First-principles data

crystal  space group  system  theory  remark  result
Rb2CeYS4  P2/m  -  r²SCAN+rVV10  -  average atomic basin volume of rubidium from Bader analysis 27.7 Å³; average atomic basin volume of cerium from Bader analysis 20.4 Å³; average atomic basin volume of yttrium from Bader analysis 14.9 Å³; average atomic basin volume of sulfur from Bader analysis 33.9 Å³
Pb2Te3  C2/c  -  GW (G0W0 from r²SCAN)  -  computed energy gap 0.89 eV
HfPdPtAu  I-4m2  -  r2SCAN  -  electronic density of states N(E_F) with SO coupling 0.28 per eV per atom
Sr2PaVS6  P21/c  -  r2SCAN  -  electron effective mass in a direction tilted 8 degrees from the c axis 4.0 m_0; electron effective mass m* along a direction tilted 8° from the reciprocal axis a* 5.3 m_0; conduction-band effective mass along b 6.0 m_0
Hf3Fe2In3  P-62m  -  r2SCAN  -  N(E_F) 0.41 per eV per atom
CaF2  Fm-3m  yttrium–fluorine complex (Y_Ca–F_i)  r2SCAN  the host may rearrange around Y_Ca–F_i(-2); the host may rearrange around Y_Ca(-1)  pair binding energy (positive means attraction) for (Y_Ca–F_i)⁻² formed from Y_Ca⁻¹ + F_i⁻¹ -0.20 eV
AsSF  P21/m  fluorine-on-sulfur antisite (F_S)  HSE06  -  donor level (+1/0) above E_v 0.79 eV; donor level (+1/0) below E_c 2.66 eV; acceptor level (0/-1) above E_v 2.23 eV; acceptor level (0/-1) below E_c 1.22 eV
amorphous Al2O3-B2O3-SiO2-La2O3 (molar ratio 30.3:27:36.1:6.6)  -  -  r²SCAN with HSE06's shift  a learned potential made the glass  optical constant n at 633 nm 1.599
B2 YCd  -  (111) surface, Cd termination above Y  r2SCAN  -  electron work function 3.69 eV
double perovskite Ba2InTaO6  -  barium vacancy (V_Ba)  r²SCAN with HSE06 band edges  further charges may be stable  unpaired electron number in the q = +2 state 0.00; unpaired electron number in the q = -1 state 1; unpaired electron number in the q = -2 state 0.00
Cu2CdGeSe3S  Cm  germanium vacancy (V_Ge)  r²SCAN with HSE06 band edges  -  zero-phonon transition energy for electron capture by the q = +2 defect 0.57 eV; lattice relaxation energy for electron capture by the +2 charge state 0.21 eV; mean phonon energy ħω for electron capture at q = +2 18 meV; lower bound on the Huang–Rhys factor S for electron capture in charge state +2 11.4; classical electron capture barrier ΔE_b (initial charge +2) 0.16 eV; peak photon energy emitted if electron capture by the +2 charge state is radiative 0.36 eV
VCoNi2  I-4m2  -  r²SCAN + spin-orbit coupling  -  spin magnetisation 0.19 T
TiW4Cr  C2/m  -  r2SCAN  -  atomic volume 15.2 Å^3/atom
Zn3GaRhO6  R3m  -  r²SCAN + spin-orbit coupling  The undoped crystal's own electrons and holes change the coefficient by 10 μV/K or more up to 10¹⁸ per cm³ at 600 K and up to 10¹⁹ at 900 K, and the second set's often at heavier doping and lower temperature too. Those values, of which some even have their sign reversed, hang on the gap, and on giving electrons and holes the same relaxation time. r2SCAN usually makes a gap too narrow. HSE06 gives these bands a gap of 2.30 eV; The holes are so heavy that they may hop rather than move in bands, which the calculation assumes  S (undoped, 600 K) -636 uV/K; S (undoped, 900 K) -426 uV/K
columbite-type NiNb2O6  -  -  revTPSS  -  formation energy from the elements -2.22 eV atom⁻¹
Sc5CSe5  C2/m  -  r2SCAN  -  energy width ΔE of the hyperbolic window 0.04 eV; avg. Im ε_inter for λ from 800 to 2500 nm 1.3